DFT (r2SCAN) predicts that monoclinic Pb2TcF8 (C2/m, #12) has a net magnetic moment μ of 0.00 Bohr magnetons per atom.

DFT (r2SCAN) predicts that Y3Rh2IrSn3 (P-62m) has an imaginary part of the interband dielectric function at 3 eV of 13 and an imaginary part of the interband dielectric function at 5 eV of 8.7.